Calculated properties

r2SCAN meta-GGA predicts that tetragonal RbK3Ta4O12 [P4/mmm] has a unit cell volume of 256.6 Å³ and a number of formula units Z of 1.
DFT (PBEsol) predicts that monoclinic AuSn [P2_1/m] has a unit cell volume of 85.93 Å³, a number of atoms in the cell of 4 and a volume per atom of 21.48 Å³.
r2SCAN+SOC predicts that Au2Pd3Sn2 [C2/m] has a cell volume V (Z = 2) of 243.8 Å³ and a volume per atom of 17.41 Å³.
r2SCAN meta-GGA predicts that monoclinic SmLuO2(O2) [Cm] has a volume of the unit cell (Z = 2) of 155.9 Å³ and a volume per atom of 12.99 Å³.
r2SCAN meta-GGA gives Ga2O3 [Cc] a volume of the conventional unit cell of 279.2 Å³ and a number of formula units Z of 4.
r2SCAN meta-GGA gives tetragonal SnSe3 [P4/nmm] (remark: doubtful: it relaxed to a cell whose proportions differ from the given one's by over 8%) a unit cell volume (Z = 2) of 210.6 Å³.
PET-MAD-S 1.6 (machine-learned potential) gives tetragonal LiAsSe2 [P4/mmm] a unit cell volume (4 atoms) of 78.58 Å³.
rev-vdW-DF2 gives monoclinic TiS2 (titanium disulfide) [C2/m] a volume of the unit cell (Z = 8) of 520.8 Å³ and a volume per atom of 21.70 Å³.
r2SCAN meta-GGA gives Cd3Zn2Te3Se2 [Cm] a unit cell volume (20 atoms) of 595.2 Å³.
r2SCAN meta-GGA predicts that orthorhombic Lu2Ni2Sn [Immm] has a cell volume V of 186.5 Å³, a number of atoms in the cell of 10 and a volume per atom of 18.65 Å³.
r2SCAN meta-GGA gives HfNb2N [P4/nmm] a unit cell volume of 120.7 Å³ and a number of atoms in the cell of 8.
HSE06+D3 predicts that monoclinic Si2Se3S [P2_1] has a volume of the unit cell of 320.3 Å³ and a number of atoms in the cell of 12.
r2SCAN meta-GGA predicts that tetragonal TiWOs [P4mm] has a volume of the unit cell of 90.78 Å³ and a number of atoms in the cell of 6.
r2SCAN meta-GGA predicts that K2Ca9Ni6Ru18P24 [P4mm] has a volume of the conventional unit cell of 972.9 Å³, a number of formula units Z of 1 and a volume per atom of 16.49 Å³.
r2SCAN+D3(BJ) gives orthorhombic GeAsSe [Pnna] a volume of the unit cell (Z = 8) of 616.3 Å³ and a volume per atom of 25.68 Å³.
r2SCAN+rVV10 predicts that rhombohedral RbLiBe2Cl6 [R-3] has a unit cell volume (hexagonal axes) of 765.0 Å³, a number of formula units Z of 3 and a volume per atom of 25.50 Å³.
r2SCAN meta-GGA predicts that chalcopyrite magnesium silicon arsenide has a conventional cell volume (Z = 4) of 373.9 Å³.
r2SCAN+rVV10 predicts that orthorhombic Ba3Zr2S7 [Cmcm] has a unit cell volume (Z = 4) of 1272 Å³ and a volume per atom of 26.50 Å³.
PET-OMAD-S (machine-learned potential) predicts that defect chalcopyrite cadmium gallium selenide has a unit cell volume of 353.8 Å³ and a number of formula units Z of 2.
SevenNet-l3i5 (machine-learned potential) gives spinel zinc rhodium oxide a volume of the unit cell (56 atoms) of 647.6 Å³.
HSE06 hybrid DFT gives orthorhombic La4CoBi2 [Cmmm] a unit-cell volume of 429.5 Å³ and a number of atoms in the cell of 14.
PET-MAD-S 1.6+D3(BJ) (machine-learned potential) predicts that cubic TaRuP [F-43m] has a volume of the unit cell of 197.5 Å³ and a number of formula units Z of 4.
r2SCAN meta-GGA gives rhombohedral KIO3 [R3m] a cell volume V (hexagonal axes) of 268.2 Å³, a number of atoms in the cell of 15 and a volume per atom of 17.88 Å³.
rev-vdW-DF2 predicts that tetragonal KGaSnS4 [I-4] has a volume of the unit cell (Z = 2) of 394.0 Å³.